Formula & Symmetry & Theory & Remark & Lattice thermal conductivity anisotropy κ_max/κ_min at 300 K (r2SCAN+U, BTE) & Lowest directional κ_L at 300 K (r2SCAN+U, phonon BTE) [W/m·K] & r2SCAN+U direction-averaged lattice thermal conductivity κ_L at 300 K [W/m·K] \\
\hline
BaCo(PO4)F & P212121 & Boltzmann equation in r2SCAN+U & without scattering by spins & 1.19 & 1.62 & 1.73 \\